DFT results

With r²SCAN+U, we obtain for infinite-layer LaNiO2 a shear modulus of 72.0 GPa, a tensile modulus of 187 GPa, a transverse contraction ratio of 0.30, a mass density of 7.19 g/cm³, a bulk modulus (K) of 153 GPa and a Ranganathan–Ostoja-Starzewski anisotropy index of 1.0.